First-principles data

compound	symmetry	theory	result
CsSb4F13	I-4	DFT-r2SCAN	electrons per atom (filled shells, Cs 5p) 6.0; band centre from the valence band top (filled shells, Cs 5p) -5.01 eV; electrons per atom (filled shells, Sb 5s) 1.7; band centre from the valence band top (filled shells, Sb 5s) -4.82 eV; electrons per atom (filled shells, Sb 5p) 1.2; band centre from the valence band top (filled shells, Sb 5p) -3.42 eV
Ga2Ge2O7	C2/m	DFT-r2SCAN	electrons per atom (filled shells, Ge 4p) 0.9; band centre from the valence band top (filled shells, Ge 4p) -4.11 eV; electrons per atom (filled shells, O 2p) 5.0; band centre from the valence band top (filled shells, O 2p) -2.38 eV
Mo3PtGaN	P213	DFT-r2SCAN	electrons per atom (filled shells, Mo 4d) 5.0; band centre from the Fermi level (filled shells, Mo 4d) -3.25 eV; electrons per atom (filled shells, Pt 5d) 8.9; band centre from the Fermi level (filled shells, Pt 5d) -4.37 eV; electrons per atom (filled shells, Ga 4s) 1.1; band centre from the Fermi level (filled shells, Ga 4s) -8.23 eV
C15H17AuBrN5	P-1	r2SCAN+rVV10	electrons per atom (filled shells, Au 5d) 9.5; band centre from the valence band top (filled shells, Au 5d) -2.30 eV; electrons per atom (filled shells, C 2p) 2.8; band centre from the valence band top (filled shells, C 2p) -5.20 eV; electrons per atom (filled shells, N 2p) 3.1; band centre from the valence band top (filled shells, N 2p) -5.41 eV
La2Ni4GaGe3	P-4m2	DFT-r2SCAN	electrons per atom (filled shells, Ga 4s) 1.2; band centre from the Fermi level (filled shells, Ga 4s) -6.50 eV; electrons per atom (filled shells, Ga 4p) 2.2; band centre from the Fermi level (filled shells, Ga 4p) -3.28 eV; electrons per atom (filled shells, Ge 4s) 1.4; band centre from the Fermi level (filled shells, Ge 4s) -8.89 eV
CrNi9Cu2	P4/mmm	DFT-r2SCAN	electrons per atom (filled shells, Cr 3d) 5.1; band centre from the Fermi level (filled shells, Cr 3d) -2.32 eV; electrons per atom (filled shells, Ni 3d) 8.8; band centre from the Fermi level (filled shells, Ni 3d) -2.08 eV; electrons per atom (filled shells, Cu 3d) 9.7; band centre from the Fermi level (filled shells, Cu 3d) -3.07 eV
KNpS3	Pm-3m	r2SCAN+rVV10	electrons per atom (filled shells, K 3p) 6.0; band centre from the Fermi level (filled shells, K 3p) -13.51 eV; electrons per atom (filled shells, Np 6d) 2.7; electrons per atom (filled shells, Np 5f) 3.9; band centre from the Fermi level (filled shells, Np 5f) -1.52 eV; electrons per atom (filled shells, S 3p) 4.4
C6H18N2O6S2Zn	C2/c	r2SCAN+rVV10	electrons per atom (filled shells, C 2p) 3.0; band centre from the valence band top (filled shells, C 2p) -4.81 eV; electrons per atom (filled shells, O 2p) 5.0; band centre from the valence band top (filled shells, O 2p) -3.42 eV; electrons per atom (filled shells, S 3p) 2.1; band centre from the valence band top (filled shells, S 3p) -5.09 eV